Computed values

| compound | symmetry | system | method | remark | result |
|---|---|---|---|---|---|
| BaGeTeO6 | P-6c2 | K on Ba's site | r2SCAN with HSE06 band edges | - | emission width at 300 K (electron capture at charge 0) 0.71 eV |
| X1-LSO | - | missing O atom (v_O), 4e site (0.4, 0.7, 0.5) | r2SCAN with HSE06 band edges | further charges may be stable | emission width at 300 K (electron capture at charge +1) 0.76 eV |
| B-tantalum pentoxide | C2/c, #15 | substitutional Gd impurity at the Ta site (Gd_Ta) | HSE06 | further charges may be stable | emission width at 300 K (electron capture at charge -1) 0.78 eV |
| Sr7Hf(BO3)6 | R-3, #148 | substitutional Al impurity at the Hf site (Al_Hf) | r2SCAN with HSE06 band edges | further charges may be stable | emission width at 300 K (electron capture at charge 0) 0.81 eV |
| Sr2GaAlSe5 | Cmc21, #36 | substitutional Fe impurity at the Ga site (Fe_Ga) | r2SCAN+rVV10 with HSE06 band edges | - | emission width at 300 K (hole capture at charge -1) 0.34 eV |
| wurtzite-stannite Cu2HgGeS4 | Pmn21, #31 | missing Ge atom (v_Ge) | r2SCAN with HSE06 band edges | further charges may be stable | emission width at 300 K (hole capture at charge +1) 0.25 eV |
| 8H-zinc sulfide | - | native S interstitial (S_i) | r2SCAN with HSE06 band edges | further charges may be stable | emission width at 300 K (hole capture at charge -2) 0.54 eV |
| Ca2LaNbO6 | R3, #146 | substitutional Ti impurity at the Nb site (Ti_Nb) | r2SCAN with HSE06 band edges | - | emission width at 300 K (electron capture at charge 0) 0.71 eV |
| ZrO2 | Pca21 | Si on O's site, site 4a at 0.13 0.43 0.36 | r2SCAN with HSE06 band edges | further charges may be stable | emission width at 300 K (hole capture at charge +2) 0.65 eV |
| BaYAgSe3 | Cmcm, #63 | substitutional Zr impurity at the Y site (Zr_Y) | r2SCAN+rVV10 with HSE06 band edges | further charges may be stable | emission width at 300 K (hole capture at charge 0) 0.32 eV |
| K4Er3ScO8 | R-3m, #166 | substitutional Cr impurity at the Sc site (Cr_Sc) | r2SCAN with HSE06 band edges | - | emission width at 300 K (electron capture at charge +1) 0.69 eV |
| Y2MoO3(SeO3)3 | P-1, #2 | substitutional Zr impurity at the Y site (Zr_Y), 2i site at (0.2, 0.18, 0.17) | r2SCAN with HSE06 band edges | further charges may be stable | emission width at 300 K (hole capture at charge 0) 0.64 eV |
| AgCu2PS4 | Pmn21, #31 | substitutional vanadium impurity at the Cu site | r2SCAN with HSE06 band edges | - | emission width at 300 K (hole capture at charge 0) 0.47 eV |
| BaSr2O3 | Immm, #71 | missing Sr atom (v_Sr) | r2SCAN with HSE06 band edges | further charges may be stable | emission width at 300 K (electron capture at charge -1) 0.51 eV |
| Ag2CdSnSe3S | Cm, #8 | missing S atom (v_S) | r2SCAN+rVV10 with HSE06 band edges | further charges may be stable | emission width at 300 K (hole capture at charge +1) 0.22 eV |
| double perovskite lanthanum magnesium titanate | - | substitutional Al impurity at the Ti site (Al_Ti) | r2SCAN with HSE06 band edges | - | emission width at 300 K (electron capture at charge 0) 0.66 eV |